tetragonal Al3Zr by MACE-MPA-0 (machine-learned potential) → conventional cell volume 275.0 Å³, number of formula units Z 4, volume per atom 17.19 Å³
NaRhBi (space group P4/nmm) by DFT-r2SCAN → unit-cell volume 138.8 Å³, number of formula units Z 2
Rh2PdPtO4 (space group P2/m) by MACE-MPA-0 (machine-learned potential) → unit cell volume 100.0 Å³, number of atoms in the cell 8, volume per atom 12.50 Å³
orthorhombic ZnSiN2 (space group Pna21) by DFT-PBE → conventional cell volume (Z = 4) 169.5 Å³, volume per atom 10.60 Å³
tetragonal InCuAg2 (space group I-4m2, tetragonal) by DFT-PBEsol → unit cell volume (8 atoms) 131.4 Å³
hexagonal CaTe (space group P6_3/mmc, hexagonal) by DFT (LDA) → cell volume (4 atoms) 149.4 Å³, volume per atom 37.34 Å³
tetragonal USi2 (space group I4_1/amd, tetragonal) by DFT-PBE → unit cell volume (Z = 4) 216.7 Å³
ThCr2Si2-type BaPd2As2 (space group I4/mmm) by OFR2 → unit cell volume 208.4 Å³, number of atoms in the cell 10, volume per atom 20.84 Å³
Bi2Ti2O7 (space group C2/m) by DFT-HSE06 → cell volume V 333.5 Å³, number of formula units Z 2
D022 Al3Ti (space group I4/mmm, tetragonal) by PET-MAD-S 1.6 (machine-learned potential) → volume of the unit cell (Z = 2) 125.2 Å³
tetragonal Ca4GeTe4Se (space group I4, tetragonal) by PET-OMAD-S (machine-learned potential) → unit cell volume (Z = 2) 590.2 Å³, volume per atom 29.51 Å³
cubic ordered Al0.25In0.75P (space group P-43m, cubic) by PBE+D3 → unit cell volume 198.3 Å³, number of atoms in the cell 8
tetragonal Sn2ZnSr2OS6 (space group P-42_1m, tetragonal) by vdW-DF3-opt2 → unit cell volume 588.7 Å³, number of atoms in the cell 24, volume per atom 24.53 Å³
Hf3SnO8 (space group Cmmm) by SevenNet-l3i5 (machine-learned potential) → unit cell volume (24 atoms) 264.9 Å³
hexagonal Ga2Al2BaO7 (space group P6_3/m, hexagonal) by r2SCAN-L → conventional cell volume (Z = 2) 295.3 Å³
orthorhombic ZnCoZr (space group Cmcm, orthorhombic) by HISS → unit cell volume (Z = 4) 180.3 Å³
tetragonal CdBaSbCl (space group P4/nmm, tetragonal) by DFT-r2SCAN → cell volume V (Z = 2) 244.9 Å³, volume per atom 30.61 Å³
triclinic ordered MgBe3Te1.5Se2.5 (space group P1, triclinic) by r2SCAN+rVV10 → unit cell volume (16 atoms) 338.7 Å³, volume per atom 21.17 Å³
cubic SiI4 (space group I-43m, cubic) by HSE06+D3 (remark: doubtful: two programs disagree under rev-vdW-DF2) → unit cell volume (10 atoms) 547.5 Å³
tetragonal rutile VO2 by DFT-PBE → cell volume V 59.63 Å³, number of atoms in the cell 6
orthorhombic WTiO5 (space group Pmn2_1, orthorhombic) by PET-OMAD-S (machine-learned potential) → volume of the conventional unit cell 183.1 Å³, number of formula units Z 2, volume per atom 13.08 Å³
orthorhombic InSbSe3 (space group Cmc2_1, orthorhombic) by HSE06+D3 → cell volume V (20 atoms) 537.0 Å³
tetragonal AlAgAu2 (space group P4/mmm, tetragonal) by PET-OMat-S (machine-learned potential) → cell volume V (Z = 1) 68.40 Å³, volume per atom 17.10 Å³
half-Heusler CoZrSb by DFT-PBEsol → volume of the conventional unit cell 218.9 Å³, number of formula units Z 4
monoclinic V3Ba2O9 (space group P2_1, monoclinic) by DFT-HSE06 → volume of the conventional unit cell 422.6 Å³, number of formula units Z 2
tetragonal Hg2BrI (space group I4mm, tetragonal) by DFT-PBEsol → cell volume V 257.1 Å³, number of formula units Z 2
HP1-SiS2 (space group P2_1/c, monoclinic) by rev-vdW-DF2 → unit cell volume 271.6 Å³, number of formula units Z 4
rhombohedral Ti3Pb2O8 (space group R-3m, rhombohedral) by DFT-r2SCAN → volume of the conventional unit cell (hexagonal axes, 39 atoms) 565.9 Å³
quartz (SiO2) (space group P3_221, trigonal) by DFT-PBE → cell volume (9 atoms) 114.9 Å³
triclinic CdTl3SbO4 (space group P-1, triclinic) by r2SCAN+rVV10 → unit cell volume (18 atoms) 367.0 Å³, volume per atom 20.39 Å³
tetragonal ZnNi2Co2 (space group I4/mmm, tetragonal) by DFT-PBEsol → volume of the unit cell (Z = 2) 108.3 Å³
CaBiI (space group P21/m) by r2SCAN+rVV10 → volume of the unit cell 194.8 Å³, number of formula units Z 2